monoclinic O3V2 by r²SCAN+U → elastic constant C44 108 GPa, elastic constant C55 107 GPa, elastic constant C66 84.9 GPa, elastic constant C15 -5.7 GPa, elastic constant C25 -11.6 GPa, elastic constant C35 -5.9 GPa
intermetallic Sr3Mg2Zn4 in C2/m by r2SCAN → elastic constant C44 16.0 GPa, elastic constant C55 11.1 GPa, elastic constant C66 23.4 GPa, elastic constant C15 -1.8 GPa, elastic constant C25 -0.9 GPa, elastic constant C35 -2.2 GPa